DFT results

## Be2ZnPo3 in Fdd2
DFT-HSE06 results
theoretical least direct gap: 1.68 eV

## Li3SbSe3 in R3c
DFT-HSE06 results
theoretical least direct gap: 2.91 eV
theoretical band gap with spin-orbit coupling: 2.72 eV
theoretical least direct gap with spin-orbit coupling: 2.88 eV

## C32H36N2 in P-1
r2SCAN+rVV10 results
theoretical least direct gap: 1.77 eV

## Al2AmCl8 in P2/c
DFT-HSE06 results
theoretical least direct gap: 3.07 eV
theoretical band gap with spin-orbit coupling: 2.42 eV

## RbNiPS4 in I4/mcm
DFT-HSE06 results
theoretical least direct gap: 3.04 eV
theoretical band gap with spin-orbit coupling: 2.88 eV

## ZnGa2S4 in P-3m1
DFT-HSE06 results
theoretical least direct gap: 0.93 eV

## Zn(N3)2 in C2
r2SCANh results
theoretical least direct gap: 4.87 eV
density: 2.51 g/cm³
energy above competing phases: 441 meV/atom

## Na2SnSbI in R3m
HSE06+D3 results
theoretical least direct gap: 1.90 eV
density: 4.60 g/cm³